Computed values

We ran r2SCAN meta-GGA on the Ca 2p core level of CaV$_{2}$O$_{4}$ [P2$_{1}$/c, no. 14] (reference: calcium, in space group 225) and found that its binding energy below the valence band edge is 345.79 eV, its XPS chemical shift is -0.41 eV, its initial-state BE shift is -2.34 eV and its final-state part of the XPS binding energy shift is 1.93 eV.
We ran r2SCAN+U on the Mo 3d5/2 core level of Ca6MoO8 [I4/mmm] and found that its binding energy below the valence band edge is 229.18 eV.
When the Ba 3d5/2 core level of Ba$_{5}$V$_{5}$O$_{14}$ [C2/m, no. 12] is calculated with r2SCAN+U, the binding energy below the valence band edge is 778.88 eV.
When the Zn 2p core level of chalcopyrite zinc silicon phosphide (reference: zinc, in space group 194) is calculated with r2SCAN meta-GGA, the binding energy below the valence band edge is 1021.21 eV, the XPS chemical shift is -0.59 eV, the initial-state BE shift is -1.16 eV and the final-state part of the XPS binding energy shift is 0.56 eV.
When the Ca 2p core level of orthorhombic calcium hydride (reference: calcium, in space group 225) is calculated with r2SCAN meta-GGA, the binding energy below the valence band edge is 344.65 eV, the XPS chemical shift is -1.55 eV, the initial-state BE shift is -3.47 eV and the final-state part of the XPS binding energy shift is 1.92 eV.
When the W 4f7/2 core level of WMo$_{3}$S$_{8}$ [P$\bar{6}$m2, no. 187] is calculated with HSE06 hybrid DFT, the binding energy below the valence band edge is 31.91 eV.
We ran HSE06 hybrid DFT on the Ga 2p3/2 core level of BiGaTeCl$_{4}$ [I$\bar{4}$, no. 82] and found that its binding energy below the valence band edge is 1114.04 eV.
When the Ti 2p3/2 core level of ilmenite-type ZnTiO3 [R-3] is calculated with HSE06 hybrid DFT, the binding energy below the valence band edge is 454.92 eV.
When the Al 2p core level of BaAl2O4 [P6322] (reference: aluminium, in space group 225) is calculated with r2SCAN meta-GGA, the binding energy below the valence band edge is 71.08 eV, the XPS chemical shift is -1.62 eV, the initial-state BE shift is -4.29 eV and the final-state part of the XPS binding energy shift is 2.67 eV.
When the Ge 3d5/2 core level of Ge(SeO$_{3}$)$_{2}$ [P2$_{1}$/c, no. 14] is calculated with HSE06 hybrid DFT, the binding energy below the valence band edge is 28.48 eV.
We ran r2SCAN meta-GGA on the Sb 3d core level of chalcopyrite-type zinc tin antimonide (reference: antimony, in space group 166) and found that its binding energy below the valence band edge is 527.83 eV, its XPS chemical shift is -0.37 eV, its initial-state BE shift is -0.68 eV and its final-state part of the XPS binding energy shift is 0.31 eV.
We ran HSE06 hybrid DFT on the Al 2p3/2 core level of AlScSr$_{2}$S$_{5}$ [#36] and found that its binding energy below the valence band edge is 72.64 eV.
We ran HSE06 hybrid DFT on the Ba 3d5/2 core level of Ba2SrWO6 [R-3] and found that its binding energy below the valence band edge is 773.41 eV.
We ran HSE06 hybrid DFT on the S 2p3/2 core level of monoclinic Cu$_{2}$SiS$_{3}$ [Cc, no. 9] and found that its binding energy below the valence band edge is 161.78 eV.
When the O 1s core level of β-barium orthotitanate (reference: IrO2, in space group 136) is calculated with r2SCAN meta-GGA, the binding energy below the valence band edge is 527.46 eV, the XPS chemical shift is -2.54 eV, the initial-state BE shift is -3.96 eV and the final-state part of the XPS binding energy shift is 1.42 eV.
When the In 3d core level of corundum-type In2O3 [R-3c] (reference: indium, in space group 139) is calculated with r2SCAN meta-GGA, the binding energy below the valence band edge is 442.25 eV, the XPS chemical shift is -1.65 eV, the initial-state BE shift is -3.32 eV and the final-state part of the XPS binding energy shift is 1.67 eV.
We ran HSE06 hybrid DFT on the Sc 2p3/2 core level of rock-salt scandium nitride and found that its binding energy below the valence band edge is 398.15 eV.
We ran r2SCAN meta-GGA on the Ta 4f core level of Li$_{4}$TaNb$_{3}$O$_{12}$ [R3, no. 146] (reference: tantalum, in space group 229) and found that its binding energy below the valence band edge is 23.07 eV, its XPS chemical shift is 1.47 eV, its initial-state BE shift is -0.40 eV and its final-state part of the XPS binding energy shift is 1.87 eV.
We ran r2SCAN meta-GGA on the O 1s core level of Cu$_{3}$Ta$_{7}$O$_{19}$ [P6$_{3}$/m, no. 176] (reference: IrO2, in space group 136) and found that its binding energy below the valence band edge is 529.86 eV, its XPS chemical shift is -0.14 eV, its initial-state BE shift is -1.42 eV and its final-state part of the XPS binding energy shift is 1.28 eV.
We ran r2SCAN meta-GGA on the Li 1s core level of β-lithium orthovanadate (reference: lithium, in space group 229) and found that its binding energy below the valence band edge is 51.96 eV, its XPS chemical shift is -2.74 eV, its initial-state BE shift is -5.20 eV and its final-state part of the XPS binding energy shift is 2.45 eV.
When the O 1s core level of güggenite (Cu$_{2}$MgO$_{3}$) is calculated with HSE06 hybrid DFT, the binding energy below the valence band edge is 527.10 eV.
When the O 1s core level of lanthanum tantalate (LaTaO$_{4}$) [Pbca, no. 61] (reference: IrO2, in space group 136) is calculated with r2SCAN meta-GGA, the binding energy below the valence band edge is 527.85 eV, the XPS chemical shift is -2.15 eV, the initial-state BE shift is -3.54 eV and the final-state part of the XPS binding energy shift is 1.39 eV.
We ran r2SCAN meta-GGA on the Cu 2p core level of YCuS$_{2}$ [Pnma, no. 62] (reference: copper, in space group 225) and found that its binding energy below the valence band edge is 932.27 eV, its XPS chemical shift is -0.43 eV, its initial-state BE shift is -1.44 eV and its final-state part of the XPS binding energy shift is 1.01 eV.
We ran HSE06 hybrid DFT on the La 3d5/2 core level of La$_{2}$ZnO$_{4}$ [C2/m, no. 12] and found that its binding energy below the valence band edge is 826.75 eV.